Calculated properties

When GaCdAsO (P63mc, #186) is calculated with r²SCAN+rVV10, the volume of the unit cell (8 atoms) is 141.6 Å³.
When Al3BN2As2 (P3m1, #156) is calculated with r2SCAN meta-GGA, the conventional cell volume is 112.3 Å³ and the number of atoms in the cell is 8.
When TiCdO3 (R-3c, #167) is calculated with GGA-PBEsol, the cell volume V (hexagonal axes, Z = 6) is 330.9 Å³.
When AlIrZrBe (F-43m, #216) is calculated with r2SCAN meta-GGA, the volume of the conventional unit cell is 238.6 Å³ and the number of formula units Z is 4.
When Lu2Sr3O5Te (P4/mmm, #123) is calculated with AM05, the unit cell volume is 205.4 Å³, the number of atoms in the cell is 11 and the volume per atom is 18.67 Å³.
We ran r²SCAN+rVV10 on Sc2MgO4 (Fd-3m, #227) and found that its cell volume is 662.5 Å³ and its number of atoms in the cell is 56.
When AlNiY (P-62m, #189) is calculated with BLYP, the cell volume V (9 atoms) is 170.5 Å³.
When ZnHgGe2P4 (I-42m, #121) is calculated with HSE06 hybrid DFT, the cell volume V is 338.9 Å³ and the number of formula units Z is 2.